Calculated properties

zinc-blende ZnSe (F-43m) by PBEsol → cell volume (Z = 4) 178.5 Å³
MoVC (P3m1) by LDA → cell volume 33.75 Å³, number of atoms in the cell 3
WNbCSi (Pmm2, no. 25) by PET-MAD-S 1.6 (machine-learned potential) → cell volume (Z = 1) 54.44 Å³
Ba-Pt-Cu-Zn compound Ba2PtCuZn6 (R-3m, no. 166) by r2SCAN → cell volume (hexagonal axes) 654.2 Å³, number of formula units Z 3, volume per atom 21.81 Å³
InGaBP3 (Cm) by r2SCAN → cell volume (12 atoms) 222.7 Å³, volume per atom 18.55 Å³
triclinic CuWO4 by r2SCAN → cell volume (12 atoms) 133.6 Å³
Zn2SSe (I-42d) by PBEsol → cell volume 332.1 Å³, number of atoms in the cell 16
Ta2InC (tantalum indium carbide) (P63/mmc, no. 194) by PBE → cell volume (Z = 2) 126.0 Å³, volume per atom 15.75 Å³